Task: estimate the r2SCAN+rVV10 shifted to the HSE06 gap result for SnU2Rb2Te6 in C2/m, monoclinic.
Answer: computed onset–gap separation (E_onset − E_gap) 0.00 eV, direct-transition absorption onset at α = 10 × 10⁴ cm⁻¹ 1.42 eV and ideal solar cell efficiency for a 0.5 μm thick absorber with direct absorption only 32.5 %

Task: estimate the r²SCAN result for the Al-Ti pair (Al_Si–Ti_Hf) in hafnium orthosilicate in I41/amd, tetragonal.
Answer: lowest energy found relative to the nearest-neighbour configuration for defects 4.65 Å apart in charge state -1 0.17 eV